Computed values

orthorhombic PaO(BO$_{3}$) (space group Pmma) by r²SCAN+rVV10 -> magnetic moment per formula unit 0.00 μB
cubic CoHfF$_{6}$ (space group Fm$\bar{3}$m) by HSE06 (remark: other calculations of this phase find no net moment) -> net magnetic moment 3.00 μB/formula unit
monoclinic CsMnFe$_{2}$Br$_{8}$ (space group Cm) by r²SCAN+U+rVV10 -> magnetic moment 4.00 μB per formula unit
rhombohedral Fe$_{5}$Co$_{2}$ (space group R$\bar{3}$m) by vdW-DF2 -> magnetic moment 15.50 μB/formula unit
cubic IrLi$_{3}$N (space group Pm$\bar{3}$m) by r2SCAN (remark: another spin order may be lower) -> total magnetic moment 2.83 μB per formula unit
tetragonal PbTiO3 (space group P4mm) by r²SCAN+rVV10 -> total magnetic moment per formula unit 0.00 μB
tetragonal TaW$_{2}$ReAs (space group P4/nmm) by r2SCAN -> net magnetic moment 0.00 μB per formula unit
BiNbO4 (space group C2221) by r2SCAN -> magnetic moment per formula unit 0.00 μB
Ag2ScAlO4 (space group P2/m) by r2SCAN -> net moment per formula unit 0.00 μB
tetragonal CdZnO$_{2}$ (space group P$\bar{4}$m2) by HSE06 -> magnetic moment per formula unit 0.00 μB
hexagonal CuBeP (space group P6$_{3}$mc) by HSE06 -> total spin moment 0.00 μB/formula unit
Mn3Si (space group Fm-3m) by PBEsol (remark: doubtful) -> net magnetic moment 1.1 μB per formula unit
orthorhombic La$_{5}$Co$_{5}$Ga (space group Cmcm) by r2SCAN -> net magnetic moment 0.00 μB/formula unit
LiMn6O12 (space group P1) by r2SCAN -> total magnetic moment 0.00 μB per formula unit
monoclinic Pb$_{2}$CdS$_{3}$ (space group P2$_{1}$/m) by r²SCAN+rVV10 -> net magnetic moment 0.00 μB per formula unit
GdCo2Ge2 (space group I4/mmm) by r2SCAN (remark: doubtful; other calculations of this phase find no net moment) -> magnetic moment per formula unit 7.16 μB